With r²SCAN+rVV10, we obtain for Sc4SnTe3 (I4/mmm) a Sc 3d partial density of states at the Fermi level per eV per Sc atom of 0.86, a Sn 5s partial density of states at the Fermi level per eV per Sn atom of 0.003, a Sn 5p partial density of states at the Fermi level per eV per Sn atom of 0.11, a Te 5s partial density of states at the Fermi level per eV per Te atom of 0.004 and a Te 5p partial density of states at the Fermi level per eV per Te atom of 0.058.